First-principles data

When the (010) surface of InSn16(BF4)7F28 [Cm] is calculated with r²SCAN+rVV10 (remark: perhaps lowered by a distortion), the specific surface energy is 0.41 J m⁻².
When Ca4Si7Zn [P-6m2, No. 187] is calculated with GGA-PBEsol, the logarithmic average phonon frequency ω_log is 15.4 meV, the London magnetic penetration depth of the defect-free crystal is 64 nm, the clean-limit coherence length is 69 nm, the relative spread of the superconducting gap Δk across the Fermi surface is 42 % and the product λ⟨ω²⟩ of EPC constant and mean square phonon frequency is 412 meV².
We ran r²SCAN on Ag6MgY5 [Immm, No. 71] and found that its CIE 1976 lightness is 72, its a* is 5, its b* (CIELAB color) is 5 and its C* (CIELAB color) is 7.
We ran r²SCAN+rVV10 with HSE06 band edges on Fd-3m C(111) with a Pm-3m HoTl(111) overlayer (remark: this method failed a lab check: a barrier's change between two metals on one substrate; 4f levels left out) and found that its n-type barrier height is 4.24 eV and its p-type barrier height is 1.06 eV.
When α-tin(II) diphosphate [P21/c, No. 14] is calculated with r²SCAN, the mean Bader charge on tin atoms is 1.54 e, the mean Bader charge on phosphorus atoms is 3.90 e and the mean Bader charge on oxygen atoms is -1.55 e.
We ran r²SCAN+U on Ba3ZrV2O9 [C2] and found that its conduction-band effective mass is 1.70 mₑ.
When M-neodymium tantalate is calculated with r²SCAN, the mean Bader charge on neodymium atoms is 2.29 e, the mean Bader charge on tantalum atoms is 2.94 e and the mean Bader charge on oxygen atoms is -1.31 e.
When CuZr3 [P4/mmm, No. 123] is calculated with r²SCAN, the free-carrier plasma frequency is 3.38 eV, the √⟨v_F²⟩ is 3.64 ×10⁵ m/s, the product of electrical resistivity ρ and carrier mean free path λ is 17.0 ×10⁻¹⁶ Ω m², the lowest Drude plasma frequency is 2.78 eV, the maximum plasma frequency is 3.64 eV and the ρλ along the most favorable axis is 14.5 ×10⁻¹⁶ Ω m².
When Ag2MgSe4Si [I-42m, No. 121] (+3% axial strain in the [001] direction) is calculated with GGA-PBEsol, the lowest q = 0 optical phonon frequency ν_opt (minus sign if imaginary) is 36.32 cm^-1.
When Pb substituting for Bi in BaSrBiSbO6 [R3] (1 in 4) is calculated with r²SCAN+rVV10 (remark: doubtful), the M_tot per cell is 0.926 Bohr magnetons.
When C8H12BGaIN4S2 [C2/m, No. 12] is calculated with r²SCAN+rVV10, the carbon 2p occupation number per atom is 2.7, the centroid of the occupied C 2p PDOS (E_VBM = 0) is -5.70 eV, the nitrogen 2p occupation number per atom is 3.3, the centroid of the occupied N 2p PDOS (E_VBM = 0) is -6.25 eV, the hydrogen 1s occupation number per atom is 0.7 and the centroid of the occupied H 1s PDOS (E_VBM = 0) is -5.72 eV.
We ran r²SCAN on the (0001) facet of AlB2-type manganese diboride [P6/mmm, No. 191] (terminated by 2 B, with Mn beneath and, on the other side, Mn-terminated, with 2 B beneath) and found that its mean E_surf is 2.57 J m⁻² and its isotropic part of the mean tensile surface stress is 1.9 N/m.
When alpha-AlF3 [R-3c] is calculated with r²SCAN, the Fröhlich α (electrons) is 2.98, the electron polaron binding energy is 255 meV, the polaron effective mass m*p (electron) is 1.0 mₑ, the hole–LO-phonon Fröhlich coupling αh is 9.44 and the average energy of the polar longitudinal-optic modes is 82 meV.
We ran r²SCAN+rVV10 on V2Te3 [C2/m] and found that its B0 is 55 GPa.
We ran r²SCAN+rVV10 on AsCaSe3 [P1, No. 1] and found that its elastic stiffness C24 is -8.0 GPa, its elastic stiffness C25 is -6.8 GPa, its elastic stiffness C26 is -4.4 GPa, its elastic stiffness C34 is 5.2 GPa, its elastic stiffness C35 is 1.4 GPa and its elastic stiffness C36 is 1.6 GPa.
We ran r²SCAN on Ca4Al2(CO3)(OH)12·5H2O [P1, No. 1] and found that its Kurtz–Perry effective second-harmonic generation coefficient dKP is 0.26 pm/V, its d_max for E(2ω) ∥ E(ω) is 0.52 pm/V and its Miller's rule coefficient Δ is 0.076 pm/V.